DFT results

Compound & Symmetry & Theory & Result \\
\hline
SiO₂ (silica) & P1, #1 & non-SCC DFTB (tight binding) & unit cell volume 194.5 Å³; number of atoms in the cell 12; volume per atom 16.20 Å³ \\
magnesium chromium oxide Mg₃CrO₆ & R3, #146 & GGA-PBEsol & unit cell volume (hexagonal axes) 298.4 Å³; number of atoms in the cell 30 \\
SrMgRhSn₂ intermetallic & P4/nmm, #129 & r²SCAN & unit cell volume 248.7 Å³; number of formula units Z 2; volume per atom 24.87 Å³ \\
rock-salt calcium telluride & - & GGA-PBEsol & unit cell volume 249.0 Å³; number of atoms in the cell 8 \\
SnSiS₄ & P2, #3 & MACE-MPA-0 (machine-learned potential) & unit cell volume 466.8 Å³; number of formula units Z 3 \\
Ba4TiP4 & P42/nmc & r²SCAN+rVV10 & unit cell volume (18 atoms) 571.5 Å³ \\
CaCuIn2 & Cmcm & r²SCAN & unit cell volume (Z = 4) 353.8 Å³; volume per atom 22.11 Å³ \\
Sr₂CP₂ClBr & Cm, #8 & GGA-PBEsol & unit cell volume (14 atoms) 380.3 Å³ \\